Calculated properties

WSe3 in Pm-3m by rVV10 -> volume of the conventional unit cell (Z = 1) 123.9 Å³
La<sub>4</sub>PoTe<sub>3</sub> in #221 by DFT (r2SCAN) -> volume of the unit cell (Z = 1) 278.8 Å³
A15 Nb<sub>3</sub>Rh by PET-OMat-S (machine-learned potential) -> unit cell volume (8 atoms) 138.5 Å³, volume per atom 17.31 Å³
Hf<sub>3</sub>MoN<sub>4</sub> in #139 by DFT (PBEsol) -> unit cell volume (Z = 2) 176.8 Å³
pyrite-type RuS2 in Pa-3 by PET-OMAD-S (machine-learned potential) -> unit-cell volume (Z = 4) 173.6 Å³
ScIn2Ga2N5 in Cm by r²SCAN+SOC -> volume of the unit cell 271.0 Å³, number of formula units Z 2, volume per atom 13.55 Å³
AlGd<sub>2</sub>O<sub>10</sub>RbTa<sub>2</sub> in #15 by r²SCAN+rVV10 -> volume of the unit cell 837.8 Å³, number of formula units Z 4
O<sub>2</sub>Sn in #227 by CHGNet 0.3.0+D3(BJ) (machine-learned potential) -> conventional cell volume (24 atoms) 707.7 Å³
Al<sub>8</sub>CoFeHf<sub>2</sub> in #139 by PET-OMat-S (machine-learned potential) -> unit-cell volume (24 atoms) 369.4 Å³
CdKNaS<sub>2</sub> in #13 by MACE-MPA-0 (machine-learned potential) -> unit cell volume (10 atoms) 343.3 Å³
MnO in R-3m by DFT (PBEsol) -> conventional cell volume (hexagonal axes) 62.42 Å³, number of atoms in the cell 6
BaF<sub>4</sub>V in #63 by r²SCAN+U -> volume of the conventional unit cell (24 atoms) 365.0 Å³